Simulation summary

Crystal  Space group  Method  Remark  Computed E_gap [eV]
orthorhombic Dy6Ni2Ga  Immm  r2SCAN  4f levels left out  0.0
trigonal Mg2Al2Se3Te2  P-3m1  PBEsol+D3(BJ)  -  1.6